Computed values

Calculations on Li3VS4 (space group I-42m) with DFT (LDA) yield a reflectance at a wavelength of 58.4 nm from time-dependent density functional theory of 5.6 %, a reflectance at a wavelength of 30.4 nm from time-dependent density functional theory of 0.05 %, an attenuation length at a wavelength of 58.4 nm from time-dependent DFT of 22.5 nm and an attenuation length at a wavelength of 30.4 nm from time-dependent DFT of 266.4 nm.

With DFT (LDA), we obtain for hydrogen sulfide (H2S) (space group Fmm2, no. 42) a reflectance at a wavelength of 58.4 nm from time-dependent density functional theory of 2.9 %, a reflectance at a wavelength of 30.4 nm from time-dependent density functional theory of 0.07 %, an attenuation length at a wavelength of 58.4 nm from time-dependent DFT of 23.1 nm, an attenuation length at a wavelength of 30.4 nm from time-dependent DFT of 454.6 nm and an attenuation length at λ = 30.4 nm normalized to its value at λ = 58.4 nm of 19.7.

Calculations on Os2AlSi (space group Fm-3m, no. 225) with DFT (LDA) yield a reflectance at a wavelength of 58.4 nm from time-dependent density functional theory of 37.5 %, a reflectance at a wavelength of 30.4 nm from time-dependent density functional theory of 0.98 %, an attenuation length at a wavelength of 58.4 nm from time-dependent DFT of 6.9 nm and an attenuation length at a wavelength of 30.4 nm from time-dependent DFT of 31.6 nm.